Calculated properties

Within r2SCAN+rVV10 with HSE06 band edges, Pm-3m KMnF3(100) on Fd-3m Ge(100) is found to have a valence band offset (film relative to the substrate) of -2.47 eV and a conduction band offset (film relative to the substrate) of 1.94 eV.